Computed values

According to LDA, GeSc₂TiO₆ (R3) has a unit-cell volume (hexagonal axes, 30 atoms) of 340.4 Å³. According to r2SCAN+U+rVV10, Cs₃AgCu₂Cl₈ (C2/m) has a cell volume V of 822.9 Å³ and a number of atoms in the cell of 28. At the PBEsol level, Sc₄NiCu₃ (P4/mmm) shows a unit cell volume of 129.5 Å³ and a number of formula units Z of 1. According to SevenNet-0 (machine-learned potential), KMnF6 (R-3m) has a unit-cell volume (hexagonal axes, Z = 3) of 358.7 Å³. According to PET-OMat-S (machine-learned potential), L12 lanthanum tristannide has a unit cell volume of 111.8 Å³ and a number of formula units Z of 1. At the PET-OMat-S (machine-learned potential) level, Hf₂ZrAl₃ (Cmmm) shows a unit cell volume of 227.6 Å³ and a number of atoms in the cell of 12. According to MACE-MPA-0 (machine-learned potential), ZrH2 (I41/amd) (remark: doubtful: it relaxed to a cell whose proportions differ from the given one's by over 8%) has a cell volume V of 142.0 Å³ and a number of atoms in the cell of 12. According to HSE06, YAuGa (P6₃/mmc) has a unit cell volume of 125.4 Å³ and a number of atoms in the cell of 6. According to r2SCAN, CuTcO4 (Fd-3m) has a unit cell volume (48 atoms) of 619.7 Å³. According to PBEsol, InAu₅Al (P4/mmm) has a unit cell volume (Z = 1) of 125.8 Å³. At the r2SCAN level, Zn6Se5O (P31m) shows a unit cell volume of 245.9 Å³ and a number of formula units Z of 1. According to r2SCAN, Sc2ZrF11 (Ibam) has a conventional cell volume of 753.8 Å³, a number of atoms in the cell of 56 and a volume per atom of 13.46 Å³.